First-principles data

Er-Rh-Zn compound Er5Rh2Zn2 (I4/mmm) | r2SCAN meta-GGA (remark: 4f moments left out) | magnetic moment: 0.00 μB per formula unit